Calculated properties

With PBE, we obtain for MnTa2O6 (P-31m) a net magnetisation per formula unit of 0.00 Bohr magnetons. With r2SCAN+U, we obtain for MnCrF4 (P21/c) a net magnetisation per formula unit of 0.00 Bohr magnetons. With r2SCAN, we obtain for B20 MnSi (P213) a net magnetisation per formula unit of 1.95 Bohr magnetons. Calculations on Ta5W2C5 (I4/mmm) with r2SCAN yield a net magnetisation per formula unit of 0.00 Bohr magnetons. Calculations on LaNi2Be2 (I4/mmm) with r2SCAN yield a net magnetisation per formula unit of 0.00 Bohr magnetons. With r2SCAN, we obtain for Cu4Be3Zn (P4/mmm) a net magnetisation per formula unit of 0.00 Bohr magnetons. With r2SCAN, we obtain for Fe2Co3NiGaSi (Pmn21) a net magnetisation per formula unit of 11.34 Bohr magnetons. With r2SCAN, we obtain for LuAl3O6 (Pca21) a net magnetisation per formula unit of 0.00 Bohr magnetons. Calculations on LaZnAs2 (P4/nmm) with r2SCAN yield a net magnetisation per formula unit of 0.00 Bohr magnetons. With r2SCAN, we obtain for SrAgTeF (P4/nmm) a net magnetisation per formula unit of 0.00 Bohr magnetons. Calculations on VMoSe2Te2 (P3m1) with HSE06 (remark: another spin order may be lower) yield a net magnetisation per formula unit of 1.03 Bohr magnetons. With r2SCAN+rVV10, we obtain for Rb2MgBr4 (I4/mmm) a net magnetisation per formula unit of 0.00 Bohr magnetons. Calculations on AgTe2I (P21/c) with r2SCAN+rVV10 yield a net magnetisation per formula unit of 0.00 Bohr magnetons. With PBEsol, we obtain for MnNi5 (Imm2) (remark: not the ground state) a net magnetisation per formula unit of 1.18 Bohr magnetons. Calculations on CrPt2Ag (P4/mmm) with LDA yield a net magnetisation per formula unit of 0.00 Bohr magnetons. With r2SCAN, we obtain for Ca2Ga2O5 (Ima2) a net magnetisation per formula unit of 0.00 Bohr magnetons. Calculations on LiV6O7 (R-3) with r2SCAN yield a net magnetisation per formula unit of 0.00 Bohr magnetons. Calculations on BiS (P-3m1) with vdW-DF-cx yield a net magnetisation per formula unit of 0.00 Bohr magnetons. Calculations on ScFeCo2 (R-3m) with revTPSS yield a net magnetisation per formula unit of 4.50 Bohr magnetons. Calculations on ZnMn2S4 (Fd-3m) with r2SCAN yield a net magnetisation per formula unit of 8.00 Bohr magnetons. Calculations on LaIn3Te6 (P4/ncc) with r2SCAN+rVV10 yield a net magnetisation per formula unit of 0.00 Bohr magnetons. With r2SCAN, we obtain for La2FeIr4Pb3 (P-4m2) (remark: another spin order may be lower) a net magnetisation per formula unit of 3.27 Bohr magnetons. With r2SCAN, we obtain for ZnSiN2 (P41212) a net magnetisation per formula unit of 0.00 Bohr magnetons. Calculations on Cu7Ga8 (Pm-3m) with r2SCAN yield a net magnetisation per formula unit of 0.00 Bohr magnetons. Calculations on La3Ga3Ir2O12 (Ia-3d) with r2SCAN yield a net magnetisation per formula unit of 0.00 Bohr magnetons. Calculations on Ba2Mn5Ge4 (C2/m) with r2SCAN yield a net magnetisation per formula unit of 3.56 Bohr magnetons. With LDA, we obtain for FePS3 (C2/m) (remark: other calculations of this phase find no net moment) a net magnetisation per formula unit of 3.53 Bohr magnetons. With r2SCAN, we obtain for Sr2PO3F3 (P-1) a net magnetisation per formula unit of 0.00 Bohr magnetons. Calculations on KTlPuBr6 (P-31c) with r2SCAN+U yield a net magnetisation per formula unit of 4.00 Bohr magnetons. With HSE06, we obtain for Co2RhPd12 (C2/m) (remark: doubtful: the cells may be in different spin or electronic states, so their differences needn't come from the stated change; another spin order may be lower) a net magnetisation per formula unit of 10.06 Bohr magnetons. Calculations on RaLa24As23 (I422) with r2SCAN yield a net magnetisation per formula unit of 0.00 Bohr magnetons. With PBE, we obtain for L12 CrPt3 (Pm-3m) a net magnetisation per formula unit of 2.7 Bohr magnetons.